Calculated properties

According to r2SCAN, Hf₄In₃Mo (space group P4/mmm) has a Fermi-level DOS including spin-orbit effects of 0.68 per eV per atom. At the r2SCAN level, Ta6NbRu3 (space group P21/m) shows a Fermi-level DOS including spin-orbit effects of 0.47 per eV per atom and a SOC-corrected cohesive energy of 7.30 eV atom⁻¹. At the r2SCAN level, O₁₂PaTe₃Tl₂ (space group R3̄m) shows a Fermi-level DOS including spin-orbit effects of 0.09 per eV per atom. At the r2SCAN level, α-C₂Th shows a Fermi-level DOS including spin-orbit effects of 0.33 per eV per atom. At the r2SCAN level, Pt₂Sn₅ (space group R3̄m) shows a Fermi-level DOS including spin-orbit effects of 0.36 per eV per atom. At the r2SCAN+U level, cubic PbVO3 (space group Pm-3m) shows a Fermi-level DOS including spin-orbit effects of 0.30 per eV per atom. According to r2SCAN, Fe₂Pd₆Sb (space group Fmmm) has a Fermi-level DOS including spin-orbit effects of 0.39 per eV per atom. At the r2SCAN level, LuPuSe2 (space group R-3m) shows a Fermi-level DOS including spin-orbit effects of 0.93 per eV per atom. According to r2SCAN, AuCuY (space group P6̄m2) has a Fermi-level DOS including spin-orbit effects of 0.54 per eV per atom. At the r2SCAN level, Nb₂SbV (space group P4₂/mmc) shows a Fermi-level DOS including spin-orbit effects of 0.44 per eV per atom. According to r2SCAN, CaInPtSn (space group C2/m) has a Fermi-level DOS including spin-orbit effects of 0.30 per eV per atom. According to r2SCAN, AgAu₂La₄Pt (space group R3̄m) has a Fermi-level DOS including spin-orbit effects of 0.83 per eV per atom. At the r2SCAN level, Rh₉W₂Zn (space group P4/mmm) shows a Fermi-level DOS including spin-orbit effects of 0.66 per eV per atom and a SOC-corrected cohesive energy of 5.59 eV atom⁻¹. According to r2SCAN, Ba₂GePd₆Te (space group C2/m) has a Fermi-level DOS including spin-orbit effects of 0.33 per eV per atom. At the r2SCAN+rVV10 level, ZrInBi2 (space group P4/mmm) shows a Fermi-level DOS including spin-orbit effects of 0.43 per eV per atom. At the r2SCAN level, Ta2Nb5Co6 (space group R-3m) shows a Fermi-level DOS including spin-orbit effects of 0.90 per eV per atom and a SOC-corrected cohesive energy of 5.84 eV atom⁻¹. At the r2SCAN level, Ga₅LaPt (space group P4/mmm) shows a Fermi-level DOS including spin-orbit effects of 0.40 per eV per atom. At the r2SCAN level, CaGe₇Ir₃ (space group R3̄c) shows a Fermi-level DOS including spin-orbit effects of 0.28 per eV per atom. According to r2SCAN, Al₃TaTi₂ (space group Cmmm) has a Fermi-level DOS including spin-orbit effects of 0.59 per eV per atom and a SOC-corrected cohesive energy of 4.99 eV atom⁻¹. At the r2SCAN+rVV10 level, Ba₂Bi₄Sn (space group I4/mmm) shows a Fermi-level DOS including spin-orbit effects of 0.51 per eV per atom. According to r2SCAN, Ni₄UZn (space group F4̄3m) has a Fermi-level DOS including spin-orbit effects of 1.07 per eV per atom. At the r2SCAN level, ordered Ba₀.₅Ca₀.₅Pt₂ (space group F4̄3m) shows a Fermi-level DOS including spin-orbit effects of 0.71 per eV per atom. At the r2SCAN level, Rh4Sb3As (space group Pm) shows a Fermi-level DOS including spin-orbit effects of 0.40 per eV per atom. According to r2SCAN+rVV10, Ba₂BiMnSe₅ (space group Cmc2₁) has a Fermi-level DOS including spin-orbit effects of 0.36 per eV per atom.